Calculated properties

According to r2SCAN+rVV10 with HSE06 band edges, a BiGaO3(010)/Si2N2O(110) heterostructure, coincidence cell 2 has a valence-band edge of the film above that of the substrate of 0.00453 eV and a conduction-band edge of the film above that of the substrate of -3.71 eV.
According to DFT-r2SCAN, YMg3Ag2 (P6/mmm) has a 400–700 nm absorption cross section per volume of a sphere in water in the small-particle limit of 24 μm²/μm³ and a 700–1350 nm absorption cross section per volume of a sphere in water in the small-particle limit of 5.3 μm²/μm³.
At the DFT-HSE06 level, Zn3BeS4 (R3m) shows a calculated min. direct gap of 3.88 eV.
At the r2SCAN+U level, SrMg30CoO32 (P4/mmm) shows a ΔEf of -2.9 eV atom⁻¹.
According to DFT-r2SCAN, a Ga(In) center in Ag5In (P-62m) (1 out of 6) has a density of states within about 0.4 eV of the Fermi energy of 0.268 states/eV per atom.
According to r2SCAN+rVV10, I41/amd BaCu2O2(100) on Fd-3m Si(110), fit 4 has a work per unit area to separate the interface into two free surfaces of 1.49 J/m^2, a shortest interfacial contact distance of 1.68 angstrom and an interface dipole of -2.86 eV.
At the r2SCAN+U level, Cu2NiGeO4 (P2/m) (at 300 K) shows a third-order anharmonic force in classically sampled thermal configurations as a percent of the harmonic force of 15, a four-phonon scattering as a percentage of all scattering of heat-carrying phonons of 13 and a tunnelling contribution as a percentage of thermal conductivity of 1.
At the DD-r2SCANH level, NaCuC2 (P4/mmm) shows a calculated bandgap of 2.7 eV.
At the DFT-r2SCAN level, Ta2Pt3Zn (P4/mmm) shows a real part of the dielectric function at 633 nm of -2.6 and an imaginary part of the dielectric function at 633 nm of 27.
According to r2SCAN+rVV10, CdSb2 (P43212) has a hole effective mass in the ab plane of 0.65 m_0 and a c-axis hole effective mass of 0.37 m_0.
According to r2SCAN+rVV10, BaTeSe3(011) surface (Pnma) (Se-terminated, with Ba beneath) has an E_surf of 0.3 J/m^2.
At the r2SCAN+rVV10 shifted to the HSE06 gap level, Gd(OH)2I (P21/m) shows a refractive index in the long-wavelength limit of 2.03, a high-frequency dielectric constant of 4.13, an optical constant n at 589 nm of 2.08, a zero-frequency electronic birefringence Δn(0) of 0.092, an optical birefringence at 589 nm of 0.098 and a V-number of 29.
According to WC, Y4HfZrZn6 (C2/m) has a density of states within about 0.4 eV of the Fermi energy of 0.921 states/eV per atom.
According to DFT-r2SCAN, BaAg2ZnGa (Imm2) has a number of electrons in occupied 4s states per Ga atom of 1.6, a barycentre of the filled part of the Ga 4s band referenced to the Fermi energy of -5.82 eV, a number of electrons in occupied 4p states per Ga atom of 2.9 and a barycentre of the filled part of the Ga 4p band referenced to the Fermi energy of -2.09 eV.
According to HSE06 with spin-orbit coupling, Pb5Zr4TiO15 (Cm) has a HSE06 energy gap without minus with spin-orbit interaction of 0.24 eV.
According to r2SCAN+rVV10, K2Cu2ThSe4 (C2/m) has a distance to the convex hull of 1 meV per atom, an E_coh of 4.33 eV atom⁻¹, a ρ of 5.50 g/cc and a formation energy with SOC of -1.303 eV atom⁻¹.
According to r2SCAN+U, Fe3InO6 (Cm) has a largest local moment of 3.88 Bohr magnetons, a volume magnetization μ0M of 0.52 T and an energy of the lowest non-ferromagnetic order relative to the ferromagnetic state of -134 meV per magnetic atom.
At the DFT-HSE06 level, Na3MgRu2O6 (P-1) shows a calculated min. direct gap of 1.42 eV.
According to DFT-r2SCAN, SrCuAuP (P4/nmm) has a shortest Cu–P bond length of 2.37 angstrom, a nearest-neighbour spacing d(Au–Au) of 2.76 angstrom and a shortest Sr–P bond length of 3.08 angstrom.
According to r2SCAN with HSE06 band edges, interstitial H in RuSbS (P21/c) has a number of unpaired spins in charge state +1 of 0.00, a number of unpaired spins in charge state 0 of 1 and a number of unpaired spins in charge state -1 of 0.00.
At the DFT-r2SCAN level, BaPb2Te2Se (Immm) shows a CBM effective mass of 0.21 m_0.
According to r2SCAN+rVV10, non-crystalline Si16B8C46N30 (at.%, ρ = 2.898 g/cm³) (remark: a learned potential made the glass; the alloy has partly unmixed) has a harmonic lattice specific heat CV at 100 K of 0.138 J/(g K), a harmonic lattice specific heat CV at 150 K of 0.289 J/(g K), a harmonic lattice specific heat CV at 200 K of 0.445 J/(g K), a harmonic lattice specific heat CV at 250 K of 0.593 J/(g K), a harmonic lattice specific heat CV at room temperature of 0.728 J/(g K) and a harmonic lattice specific heat CV at 400 K of 0.949 J/(g K).
According to r2SCAN+rVV10, Pmmn Cu3Ge(100) on P21/c LaVO4(011) has a shortest interfacial contact distance of 2.11 angstrom and an interface dipole of 0.81 eV.
At the MACE-MPA-0 (machine-learned potential) level, Pr2Mn4Si3Ge (Amm2) shows a mean atomic volume of 17 Å³/atom.